Simulation summary

Formula & Symmetry & System & Method & Remark & Result \\
\hline
RuPd2NiGe2 & P-4m2, tetragonal & - & GGA-PBEsol & - & bulk modulus K 187 GPa \\
CrFe3B2 & Fmm2, orthorhombic & - & r²SCAN & - & number of electrons in occupied 3d states per Cr atom 5.2; occupied Cr 3d band center relative to the Fermi level -2.32 eV; number of electrons in occupied 3d states per Fe atom 6.7; occupied Fe 3d band center relative to the Fermi level -2.93 eV; number of electrons in occupied 2p states per B atom 2.7; occupied B 2p band center relative to the Fermi level -4.84 eV \\
TiO2(101) (I41/amd)/CuGaS2(110) interface & - & - & r2SCAN+rVV10 with HSE06 band edges & - & valence band step from the substrate to the film -2.71 eV; conduction band step from the substrate to the film -1.31 eV \\
Pd6GaBi & P4/mmm & - & r²SCAN & - & E_f -0.37 eV atom⁻¹ \\
MoNi9Ga2 & P4/mmm, tetragonal & - & r²SCAN & - & ħω_p 2.26 eV; vF,rms 2.56 ×10⁵ m/s; ρ0λ product 29.4 ×10⁻¹⁶ Ω m²; lowest plasma frequency ωp 1.71 eV; largest principal plasma frequency 2.49 eV; electrical resistivity times electron mean free path (ρ·λ) for transport along the best axis 24.7 ×10⁻¹⁶ Ω m² \\
SrYAgTeSe2 & Cmcm, orthorhombic & - & r2SCAN and r2SCAN+rVV10 & - & electronic contribution to the dielectric constant 6.79; ionic permittivity 8.91; refractive index 2.61; optical birefringence 0.187; reflectance in the transparent region below the gap 0.198; electronic polarizability volume 26.2 Å³ per formula unit \\
Pu2(CN2)3 & C2/m, monoclinic & - & r²SCAN & - & V/N 13.9 Å^3/atom \\
ordered GaSb0.25As0.75 & P-43m, cubic & hole-type charge carriers & r2SCAN+SOC & The undoped crystal's own electrons and holes change the coefficient by 10 μV/K or more up to 10¹⁸ per cm³ at 600 K and up to 10¹⁹ at 900 K, and the second set's often at heavier doping and lower temperature too. Those values, of which some even have their sign reversed, hang on the gap, and on giving electrons and holes the same relaxation time. r2SCAN usually makes a gap too narrow. HSE06 gives these bands a gap of 0.69 eV & maximum S²σ/τ at 300 K for abs(S) ≥ 100 μV/K 4.9 ×10¹⁰ W/(m K² s); maximum S²σ/τ at 600 K for abs(S) ≥ 100 μV/K 20 ×10¹⁰ W/(m K² s); maximum S²σ/τ at 900 K for abs(S) ≥ 100 μV/K 45 ×10¹⁰ W/(m K² s) \\
HfPd4Pt4 & I4/mmm, tetragonal & - & r²SCAN & - & ħω_p 5.16 eV; vF,rms 3.70 ×10⁵ m/s; ρ0λ product 8.43 ×10⁻¹⁶ Ω m²; lowest plasma frequency ωp 4.81 eV; largest principal plasma frequency 5.32 eV; electrical resistivity times electron mean free path (ρ·λ) for transport along the best axis 8.26 ×10⁻¹⁶ Ω m² \\
Cs2RbAlAs2 & Ibam & - & r2SCAN+rVV10 shifted to the HSE06 gap & - & calculated absorption edge offset above Eg 0.49 eV; direct absorption onset at α = 10 μm⁻¹ 2.31 eV; direct absorption coefficient at 589 nm 8.0 per μm; theoretical maximum power conversion efficiency of a 0.5 μm thick solar cell from direct absorption 18.7 % \\
RuSbAs & P21/c & (010) surface, 12.8 Å film & HSEsol & - & VBM depth below vacuum 5.29 eV \\
B4PAs2Sb & Cm & Te substituting for As (site 1 of 2), 1 in 12 & vdW-DF3-opt2 & - & substitutional energy 2.34 eV \\
Sn3SeTe2 & Immm, orthorhombic & - & r²SCAN & - & calculated band-gap energy 0.00 eV \\
Nb2W3Mo6 & C2/m & - & r²SCAN & - & unscreened Drude ħω_p 6.95 eV; smallest principal Drude plasma energy ħω_p 6.49 eV; lowest plasmon energy ħω_pl 10.92 eV; plasmonic quality factor −ε1/ε2 at 633 nm 0.11; total solar absorptance of an opaque surface 34 %; visible light transmittance of a 10 nm film 16 % \\
C12H14O2S & P21, monoclinic & - & r2SCAN+rVV10 & - & convex hull distance ΔE_hull 178 meV per atom; cohesive energy 4.77 eV atom⁻¹; density ρ 1.45 g/cm³ \\
FrAu2CuSe2 & C2/m & +2% uniaxial strain along [010] & r2SCAN+D3(BJ)-ATM+SOC & - & calculated minimum vertical band gap 1.509 eV \\